Compound	Space group	Theory	Remark	Result
AlFe₃Te₂	P6₃/mmc, hexagonal	DFT (r2SCAN)	-	cell volume (Z = 2) 248.0 Å³
HfZnN₂	P3m1, trigonal	PET-MAD-S 1.6 (machine-learned potential)	-	cell volume 47.74 Å³; number of atoms in the cell 4
RuLuCa₂O₆	C2/m, monoclinic	DFT (r2SCAN)	-	cell volume (Z = 2) 253.6 Å³
ReLa₂O₅	I4/m, tetragonal	PET-OMAD-S (machine-learned potential)	-	cell volume (32 atoms) 485.5 Å³; volume per atom 15.17 Å³
MnGdC₂	Amm2, orthorhombic	DFT (r2SCAN)	-	cell volume (Z = 2) 104.6 Å³
MgSr₂Ba	P4/mmm, tetragonal	DFT-PBEsol	-	cell volume 182.6 Å³; number of formula units Z 1
PtCuAl	P-3m1	DFT (r2SCAN)	-	cell volume (6 atoms) 81.76 Å³; volume per atom 13.63 Å³
Ca2PtO4	P-62m	DFT (r2SCAN)	-	cell volume (Z = 3) 255.2 Å³
Ni₂Fe₂PdCr	Imm2, orthorhombic	PET-OMat-S (machine-learned potential)	not the ground state	cell volume (12 atoms) 149.0 Å³
TaMgN₂	R3̄m, rhombohedral	DFT (r2SCAN)	-	cell volume (hexagonal axes) 124.8 Å³; number of formula units Z 3; volume per atom 10.40 Å³
PdMn₇	Im3̄m, cubic	PET-OMat-S (machine-learned potential)	-	cell volume 212.1 Å³; number of atoms in the cell 16
In5Ga3Te2Se6	Cm	rVV10	-	cell volume 971.6 Å³; number of formula units Z 2
Bi₂Ge₃O₉	P6₃/m, hexagonal	PET-OMAD-S+D3(BJ) (machine-learned potential)	-	cell volume (Z = 2) 403.2 Å³
VCrO₄	Cc, monoclinic	HSE06+D3	-	cell volume (24 atoms) 235.7 Å³
Zn₃Li₂	P3̄m1, trigonal	DFT-PBEsol	-	cell volume 76.70 Å³; number of formula units Z 1
La₃As₂Bi	P3̄m1, trigonal	HSEsol	-	cell volume (6 atoms) 185.1 Å³; volume per atom 30.84 Å³
PbSn₃Se₂S₂	P4/mmm, tetragonal	DFT-PBEsol	-	cell volume (8 atoms) 204.3 Å³; volume per atom 25.53 Å³
AlMoNbTi₃	I4/mmm, tetragonal	hybrid DFT (HSE06)	-	cell volume 394.4 Å³; number of atoms in the cell 24; volume per atom 16.43 Å³
Nb₄TaZrN₆	P6̄m2, hexagonal	PET-MAD-S 1.6 (machine-learned potential)	-	cell volume (12 atoms) 130.6 Å³
CuF2·2H2O	C2/m	r²SCAN+U+rVV10	-	cell volume (Z = 2) 144.4 Å³
GaCuNi	Amm2, orthorhombic	PET-OMat-S (machine-learned potential)	-	cell volume (12 atoms) 173.4 Å³
WSn₃SSe₇	Pm, monoclinic	rVV10	-	cell volume (Z = 1) 311.3 Å³
CsAuTe	Cmcm	DFT (r2SCAN)	-	cell volume 520.2 Å³; number of atoms in the cell 12
ThBiLa₃O₄Te	P4mm, tetragonal	hybrid DFT (HSE06)	-	cell volume 222.0 Å³; number of formula units Z 1
BiKS₂	Fd3̄m, cubic	DFT (r2SCAN)	-	cell volume 1728 Å³; number of atoms in the cell 64
chondrodite Mg₅Si₂O₈F₂	-	DFT (r2SCAN)	-	cell volume 355.3 Å³; number of formula units Z 2; volume per atom 10.45 Å³
NpZnBr₆	P3̄1m, trigonal	r²SCAN+rVV10	-	cell volume (8 atoms) 253.8 Å³
Ga₃PAsSb	Imm2, orthorhombic	DFT-PBEsol	-	cell volume 283.1 Å³; number of atoms in the cell 12
Sr2AlO4	I4/mmm	DFT (r2SCAN)	-	cell volume 180.0 Å³; number of formula units Z 2
simple cubic As	-	DFT-PBE	-	cell volume 21.34 Å³; number of atoms in the cell 1
AlYGe	I4₁md, tetragonal	DFT-PBE	-	cell volume 254.0 Å³; number of atoms in the cell 12
magnesite (MgCO₃)	R3̄c, rhombohedral	MACE-MPA-0 (a learned potential that was trained on PBE), at its own relaxed structure and not DFT's	-	cell volume (hexagonal axes, Z = 6) 289.8 Å³; volume per atom 9.660 Å³